Simulation summary

[r2SCAN] titanium nickel gallium nitride Ti4NiGaN2 [No. 187]: cell volume V = 98.72 Å³, number of atoms in the cell = 8
[r2SCAN] CaMg3Nb5 intermetallic [No. 129]: volume of the unit cell (72 atoms) = 1552 Å³
[r2SCAN] radium americium oxide Ra3Am2O7 [No. 139]: conventional cell volume = 445.4 Å³, number of formula units Z = 2
[PBEsol] Ca3NF3 [No. 221]: unit cell volume (Z = 1) = 108.0 Å³
[r2SCAN+rVV10] Ba3SnSi2O9 [No. 15]: volume of the unit cell = 1067 Å³, number of atoms in the cell = 60, volume per atom = 17.79 Å³
[HSE06+D3(BJ)] HfSnS2Se2 [P-1]: cell volume (6 atoms) = 139.5 Å³, volume per atom = 23.25 Å³
[r2SCAN+rVV10] NpHCl5 [C2/c]: conventional cell volume = 728.6 Å³, number of atoms in the cell = 28
[PET-OMat-S+D3(BJ) (machine-learned potential)] Cs2TlAlCl6 [Fm-3m]: volume of the unit cell (Z = 4) = 1243 Å³
[PBEsol] La2MnAlO6 [R-3]: cell volume V (hexagonal axes) = 338.8 Å³, number of formula units Z = 3, volume per atom = 11.29 Å³
[SevenNet-l3i5 (machine-learned potential)] cubic cadmium metatitanate: unit cell volume (5 atoms) = 58.70 Å³
[r2SCAN+rVV10] CsNaLiSb [R-3m]: unit cell volume (hexagonal axes, 24 atoms) = 825.1 Å³
[r2SCAN] BaPtAl2 [R-3m]: cell volume V (hexagonal axes, Z = 3) = 299.6 Å³, volume per atom = 24.97 Å³